Computed values

Formula & Symmetry & Functional & net moment m per formula unit [μB] \\
\hline
beta-As2Te3 & R-3m & r2SCAN+D4 & 0.00 \\
V$_{2}$SiO$_{4}$ & #227 & r2SCAN+U & 0.00 \\